{"formula": "monoclinic Au2Ge2BiSb", "sg": "Pm, no. 6", "case": "+0.5% uniaxial strain along [001]", "xc": "PBEsol", "lowest ω_opt(Γ) (< 0 if imaginary) [cm⁻¹]": 39.27}
{"formula": "hexagonal germanium(IV) oxide", "case": "missing oxygen atom adjacent to substitutional silicon on the germanium site", "xc": "PBE0", "E_bind (positive if bound) for (Si_Ge–v_O)⁰ from Si_Ge⁰ + v_O⁰ [eV]": -1.02}
{"formula": "Bi3FeO7", "sg": "P21", "case": "at 600 K", "xc": "r2SCAN+U", "median mean free path of heat carriers [nm]": 13, "v_median of heat-carrying phonons [km s⁻¹]": 2.0, "κ-weighted median phonon relaxation time [ps]": 5.9}
{"formula": "tetragonal barium aluminum sulfide (BaAl2S4)", "sg": "P4/nbm, no. 125", "case": "neutral aluminum interstitial, 28-atom cell, from the pure elements", "xc": "SevenNet-0 (machine-learned potential)", "formation energy [eV]": 1.66}
{"formula": "Mn3RuSi", "sg": "P4/nmm", "xc": "the filling of voids (a learned potential's choice of filling)", "moles of N atoms taken up per mole of host formula units": 0.5}
{"formula": "trigonal Mg3Ni4Al2", "sg": "P-3m1, no. 164", "xc": "r2SCAN", "modulus of rigidity [GPa]": 55, "tensile modulus [GPa]": 141}
{"formula": "hexagonal potassium germanium fluoride (K2GeF6)", "sg": "P6_3mc, no. 186", "xc": "r2SCAN", "elastic constant C11 [GPa]": 51.8, "elastic constant C12 [GPa]": 19.5, "elastic constant C13 [GPa]": 17.5, "elastic constant C33 [GPa]": 45.8, "elastic constant C44 [GPa]": 14.2}
{"formula": "CuAl2O4", "sg": "Cm", "xc": "r2SCAN", "saturation magnetization [T]": 0.18, "spin polarization at E_F [%]": -100}